Simulation summary

DFT-r2SCAN gives Ca3Cu2Zn9 (Immm) a colour CIELAB (L*) of 88, a colour CIELAB (a*) of -1, a colour CIELAB (b*) of 7 and a colour CIELAB (C*) of 7.

DFT-r2SCAN gives Mg4IrAu3 (P4/mmm) a colour CIELAB (L*) of 90, a colour CIELAB (a*) of 0.00, a colour CIELAB (b*) of 2 and a colour CIELAB (C*) of 2.

DFT-r2SCAN gives HfZr2Zn (P4/mmm) a colour CIELAB (L*) of 81, a colour CIELAB (a*) of 1, a colour CIELAB (b*) of 14 and a colour CIELAB (C*) of 14.

DFT-r2SCAN predicts that Sr3Zn3Si2 (Cmcm) has a colour CIELAB (L*) of 75, a colour CIELAB (a*) of -1, a colour CIELAB (b*) of 6 and a colour CIELAB (C*) of 6.

DFT-r2SCAN gives S₃Zr₂ (C2/m, monoclinic) a colour CIELAB (L*) of 60, a colour CIELAB (a*) of 16, a colour CIELAB (b*) of 15 and a colour CIELAB (C*) of 23.

DFT-r2SCAN predicts that Al₄Ca₂CoGe₂ (I4/mmm, tetragonal) has a colour CIELAB (L*) of 74, a colour CIELAB (a*) of -4, a colour CIELAB (b*) of 3 and a colour CIELAB (C*) of 6.

DFT-r2SCAN predicts that FeAgZn2 (P4/mmm) has a colour CIELAB (L*) of 84, a colour CIELAB (a*) of -6, a colour CIELAB (b*) of 9 and a colour CIELAB (C*) of 10.

r²SCAN+rVV10 predicts that AuBiCa (R3m, rhombohedral) has a colour CIELAB (L*) of 74, a colour CIELAB (a*) of -1, a colour CIELAB (b*) of -1 and a colour CIELAB (C*) of 2.

DFT-r2SCAN gives As₂Hf₃Mo₃P (P6̄2m, hexagonal) a colour CIELAB (L*) of 76, a colour CIELAB (a*) of -2, a colour CIELAB (b*) of -2 and a colour CIELAB (C*) of 3.

DFT-r2SCAN predicts that Y2PtSi (Amm2) has a colour CIELAB (L*) of 77, a colour CIELAB (a*) of -1, a colour CIELAB (b*) of 4 and a colour CIELAB (C*) of 4.

DFT-r2SCAN predicts that CoLaP (P6₃/mmc, hexagonal) has a colour CIELAB (L*) of 70, a colour CIELAB (a*) of 3, a colour CIELAB (b*) of 4 and a colour CIELAB (C*) of 5.

r²SCAN+U predicts that BiCoO₆Rh (P312, trigonal) has a colour CIELAB (L*) of 50, a colour CIELAB (a*) of 7, a colour CIELAB (b*) of -4 and a colour CIELAB (C*) of 8.